According to r2SCAN meta-GGA, a neutral S vacancy in Cu2C3S3 (space group P-1) has a change in total cell magnetization due to one vacancy of 0.00 Bohr magnetons.

At the HSE06 hybrid DFT level, a neutral O monovacancy (V(O)) in trigonal AgBe2AlO4 (space group P-3m1, #164) shows a change in total cell magnetization due to one vacancy of 0.00 Bohr magnetons.

At the r2SCAN meta-GGA level, a neutral N monovacancy (V(N)) in orthorhombic Zr2Re7N14 (space group C2221, #20) shows a change in total cell magnetization due to one vacancy of 0.83 Bohr magnetons.

At the r2SCAN meta-GGA level, a neutral O monovacancy (V(O)) in monoclinic SrZn2(AsO4)2 (space group P21/c, #14) shows a change in total cell magnetization due to one vacancy of 0.00 Bohr magnetons.